- tetragonal BaMnCoAs2 [I-4m2]: SevenNet-0 (machine-learned potential) volume of the unit cell 205.5 Å³, number of formula units Z 2
- monoclinic ZnGa2HfS6 [C2/m]: r2SCAN+rVV10 conventional cell volume (40 atoms) 863.2 Å³
- cubic PdSb2 [Pa-3]: MACE-MPA-0 (machine-learned potential) unit cell volume 283.5 Å³, number of formula units Z 4, volume per atom 23.62 Å³
- orthorhombic In2NSb [Pmc21]: PET-OMat-S (machine-learned potential) conventional cell volume 196.3 Å³, number of atoms in the cell 8, volume per atom 24.53 Å³
- monoclinic RuAsTe [P21/c]: r²SCAN volume of the conventional unit cell 239.2 Å³, number of formula units Z 4
- tetragonal Rb2CuAuCl2Br4 [I4/mmm]: r²SCAN cell volume (Z = 2) 601.6 Å³, volume per atom 30.08 Å³
- cubic Cs3Bi [Fm-3m]: GGA-PBEsol conventional cell volume (Z = 4) 776.2 Å³, volume per atom 48.51 Å³
- tetragonal Ga2CO [P-4m2]: r²SCAN cell volume V (4 atoms) 48.36 Å³
- orthorhombic Co3P2O8 [Cmce]: GGA-PBEsol unit-cell volume 499.5 Å³, number of atoms in the cell 52, volume per atom 9.606 Å³
- cubic SrC2 [Pa-3]: GGA-PBEsol cell volume 226.7 Å³, number of atoms in the cell 12
- cubic Nb2PdIn [Fm-3m]: r²SCAN unit cell volume (16 atoms) 290.2 Å³, volume per atom 18.14 Å³
- Si7Ge [R3]: Tersoff (force field) unit-cell volume (hexagonal axes) 446.0 Å³, number of atoms in the cell 24
- rock-salt HfC [Fm-3m]: rVV10 cell volume V (Z = 4) 102.4 Å³
- orthorhombic TiSiO4 [Cmmm]: BLYP conventional cell volume (12 atoms) 116.0 Å³
- KAgNiF6 [F-43m]: r²SCAN unit cell volume (Z = 4) 478.8 Å³
- Ru5Al7Si [I4mm]: r²SCAN cell volume V 348.4 Å³, number of formula units Z 2
- GaS [P63mc]: PBE+D3(BJ) cell volume (16 atoms) 344.3 Å³, volume per atom 21.52 Å³
- anti-PbCl2-type Rb2S: PET-OMAD-S (machine-learned potential) cell volume 408.7 Å³, number of formula units Z 4
- Sr3Au4Sn4 [Immm]: r²SCAN volume of the conventional unit cell (22 atoms) 589.8 Å³, volume per atom 26.81 Å³
- NiAgSn8 [C222]: r²SCAN volume of the conventional unit cell (20 atoms) 485.1 Å³
- triclinic AlGaAs2 [P1]: DFT-LDA unit cell volume (8 atoms) 178.8 Å³
- α-Zn3P2 [P42/nmc]: r²SCAN cell volume V (40 atoms) 731.1 Å³
- cubic Pd6GaO8 [Fm-3m]: r²SCAN cell volume V 828.6 Å³, number of atoms in the cell 60
- La2AsTe [P4/mmm]: DFT-LDA cell volume 120.7 Å³, number of atoms in the cell 4, volume per atom 30.18 Å³